Calculated properties

With r2SCAN, we obtain for Ba2AuIn2 intermetallic (space group Amm2) a volume of 33.7 Å³/atom.

Calculations on PdAuSb2 (space group P-3m1) with r2SCAN yield a volume of 22.2 Å³/atom.

Calculations on YRu2O6 (space group P-31m) with r2SCAN yield a volume of 12.4 Å³/atom.

With Stillinger-Weber (force field), we obtain for HgCd7SeTe7 (space group R3m) a volume of 33.1 Å³/atom.

Calculations on BaSe2S (space group P-421m) with r2SCAN+rVV10 yield a volume of 27.4 Å³/atom.

Calculations on A15 AlV3 with BEEF-vdW yield a volume of 13.9 Å³/atom.

Calculations on V4RhCr3Ca8O24 (space group P-1) with r2SCAN+U yield a volume of 10.7 Å³/atom.

Calculations on C9H9N5O3 (space group Cc) with r2SCAN+rVV10 yield a volume of 9.7 Å³/atom.